DFT results

- melt-quenched amorphous Ge₀.₄₆Se₀.₃₈In₀.₁₆: r²SCAN+rVV10 (remark: a learned potential made the glass) harmonic specific heat at 100 K 0.215 kJ/(kg K), harmonic specific heat at 150 K 0.256 kJ/(kg K), harmonic specific heat at 200 K 0.275 kJ/(kg K), harmonic specific heat at 250 K 0.285 kJ/(kg K), harmonic specific heat at 300 K 0.291 kJ/(kg K), harmonic specific heat at 400 K 0.297 kJ/(kg K)
- C14H20Co3N22O10 [P-1]: r²SCAN+rVV10 mean atoms-in-molecules (AIM) basin volume for Co 9.1 Å^3, mean atoms-in-molecules (AIM) basin volume for C 7.6 Å^3, mean atoms-in-molecules (AIM) basin volume for O 16.2 Å^3, mean atoms-in-molecules (AIM) basin volume for N 12.5 Å^3, mean atoms-in-molecules (AIM) basin volume for H 5.7 Å^3
- NiSrC [#64]: r2SCAN V/N 18.5 Å³ per atom
- Fr3CsPt2H4 [Amm2]: HSE06 (remark: without LO-TO splitting) ω_max(Γ) 1957 cm-1
- CdSrRb₂Cl₆ [#225]: MACE-MPA-0 (machine-learned potential) second-order elastic constant C11 44.76 GPa, second-order elastic constant C12 12.50 GPa, second-order elastic constant C44 -3.61 GPa
- InBiAg₂S₄ [#31]: r²SCAN+rVV10 mean force-constant self-term for Ag 43 N/m, mean force-constant self-term for Bi 119 N/m, mean force-constant self-term for In 160 N/m, mean force-constant self-term for S 111 N/m
- Ir₆CaSi₄ [#187]: r2SCAN orbital-resolved DOS at EF for Ca 3d (eV⁻¹ per Ca atom) 0.18, orbital-resolved DOS at EF for Ir 5d (eV⁻¹ per Ir atom) 0.33, orbital-resolved DOS at EF for Si 3p (eV⁻¹ per Si atom) 0.13
- In₅Ru₄La₉ [#139], dilute Ga impurity: r2SCAN (remark: it replaces In; with a chemical potential of -0.9 eV for the replaced atom) solution energy relative to the elemental solute -0.96 eV